First-principles data

Crystal  Space group  Theory  Result
t-ZrO2  -  AM05  conventional cell volume 67.02 Å³; number of atoms in the cell 6
YPt2InP  P4/nmm, tetragonal  PBE  cell volume V (Z = 2) 199.2 Å³
Sc3Al2GaN6  R3  PBE  unit cell volume (hexagonal axes) 459.1 Å³; number of atoms in the cell 36
Ag3GaI4  P6_3/mmc, hexagonal  r²SCAN+rVV10  cell volume 476.6 Å³; number of atoms in the cell 16; volume per atom 29.79 Å³
MgZnO2  Pmmn, orthorhombic  PET-OMAD-S (machine-learned potential)  unit cell volume (16 atoms) 152.7 Å³
CuAlSSe  Cc, monoclinic  PBEsol  unit-cell volume 313.2 Å³; number of formula units Z 4
CuInSiGeO6  R3, rhombohedral  PBEsol  conventional cell volume (hexagonal axes) 284.6 Å³; number of formula units Z 3
Rb4BaSi3O9  Ama2, orthorhombic  r²SCAN  unit cell volume 1157 Å³; number of formula units Z 4
Zr3Au4Pb2  P-62m, hexagonal  SevenNet-l3i5 (machine-learned potential)  unit cell volume (9 atoms) 190.7 Å³; volume per atom 21.19 Å³
Cs2AuI  Fm-3m, cubic  SevenNet-l3i5 (machine-learned potential)  volume of the unit cell 742.0 Å³; number of formula units Z 4
HfZrGe2O8  I-4m2  SevenNet-0+D3(BJ) (machine-learned potential)  volume of the unit cell 285.0 Å³; number of formula units Z 2
Ti3MoIr4  R-3m, rhombohedral  PBEsol  cell volume (hexagonal axes) 354.2 Å³; number of atoms in the cell 24
HfAu4In  C2/m, monoclinic  r²SCAN  unit-cell volume (Z = 2) 224.9 Å³
Li2MgHg  F-43m, cubic  r²SCAN  unit cell volume 292.0 Å³; number of atoms in the cell 16
Ba3ScRuAsO4  P4/nmm, tetragonal  r²SCAN+rVV10  conventional cell volume 391.0 Å³; number of atoms in the cell 20
NbIr2  I4/mmm, tetragonal  PET-OMat-S (machine-learned potential)  unit cell volume (6 atoms) 96.56 Å³